{"formula": "Tl2FeHfO6", "sg": "R3", "xc": "r2SCAN+U", "density of states at the Fermi energy including spin-orbit interaction [per eV per atom]": 0.12}
{"formula": "Sr2AgSb", "sg": "Amm2", "xc": "r2SCAN+rVV10", "density of states at the Fermi energy including spin-orbit interaction [per eV per atom]": 0.13}
{"formula": "Ti3Nb2Ir", "sg": "Cmmm", "xc": "r2SCAN", "density of states at the Fermi energy including spin-orbit interaction [per eV per atom]": 1.03, "atomization energy per atom with SOC [eV/atom]": 5.87}
{"formula": "Tl3AmS3", "sg": "P2_1/m", "xc": "r2SCAN+rVV10", "density of states at the Fermi energy including spin-orbit interaction [per eV per atom]": 0.43}
{"formula": "Ba8Au2In", "sg": "C2/m", "xc": "r2SCAN", "density of states at the Fermi energy including spin-orbit interaction [per eV per atom]": 0.88}
{"formula": "Pd2BiSb", "sg": "Pbcm", "xc": "r2SCAN", "density of states at the Fermi energy including spin-orbit interaction [per eV per atom]": 0.41}
{"formula": "V2Ir3Pt3", "sg": "P-6m2", "xc": "r2SCAN", "density of states at the Fermi energy including spin-orbit interaction [per eV per atom]": 0.73, "atomization energy per atom with SOC [eV/atom]": 5.94}
{"formula": "NiIr2Se5", "sg": "Cmcm", "xc": "r2SCAN+rVV10", "density of states at the Fermi energy including spin-orbit interaction [per eV per atom]": 0.60}
{"formula": "NiMn2Te6", "sg": "P-31m", "xc": "r2SCAN+rVV10", "density of states at the Fermi energy including spin-orbit interaction [per eV per atom]": 0.37}
{"formula": "TiTaPd2", "sg": "P4/mmm", "xc": "r2SCAN", "density of states at the Fermi energy including spin-orbit interaction [per eV per atom]": 0.75}
{"formula": "La5Sb2Te2", "sg": "Cmce", "xc": "r2SCAN+rVV10", "density of states at the Fermi energy including spin-orbit interaction [per eV per atom]": 0.70}
{"formula": "ThNiAs", "sg": "I4_1md", "xc": "r2SCAN", "density of states at the Fermi energy including spin-orbit interaction [per eV per atom]": 0.66}